Computed values

[r2SCAN] SrCaAuP (strontium calcium gold phosphide) (F-43m) (remark: without LO-TO splitting): ω_max(Γ) = 162 cm^-1
[r2SCAN] intermetallic Mg3HfZr12 (P4/mmm): ⟨V_Bader⟩(Mg) = 6.8 Å3, ⟨V_Bader⟩(Hf) = 25.0 Å3, ⟨V_Bader⟩(Zr) = 26.5 Å3
[PET-MAD-S 1.6 (machine-learned potential)] Mg2Zr2Zn (I4/mmm): min. optical phonon freq. at Γ (imag. as negative) = 96.55 cm^-1
[r2SCAN] post-perovskite calcium iridate, dilute Bi dopant (remark: it replaces Ca): dissolution energy at saturation = 0.58 eV, ΔV on adding the solute = 4.2 Å³ per solute atom